Computed values

[self-consistent phonons (a learned potential corrected by PBEsol, on DFT's structure as the potential relaxed it when warm)] KBaI3 (R3c): onset temperature of dynamic stability by SCPH using a PBEsol-corrected machine-learning potential = 0.0 K, static frequency ω of the lowest-lying unit-cell-doubling phonon at T = 300 K by SCPH on a PBEsol-corrected potential = 13 cm^-1, static frequency of the lowest zone-centre optic mode at 300 K from SCPH using a potential corrected to PBEsol = 26 cm^-1, static frequency of the softest superlattice mode at 300 K from SCPH using an interatomic potential corrected to PBEsol = 10 cm^-1, S_vib(300 K) from SCPH with a PBEsol-corrected MLIP = 290.0 J/(mol K), F_vib(300 K) from SCPH with a PBEsol-corrected MLIP = -102.1 meV per atom